Computed values

[r2SCAN] distrontium stannate (space group Pbam, No. 55): electron mass parallel to the c-axis = 0.30 m₀, electron effective mass along the a axis = 0.43 m₀, electron m* (∥ b) = 0.46 m₀
[r2SCAN+U] Sr2CoCmO6 (space group P-1): m_e* at 2° from [01−1] = 0.21 m₀, electron effective mass along [1−1−1] = 3.4 m₀, CB effective mass m_e* at 18° from the a* direction = 3.6 m₀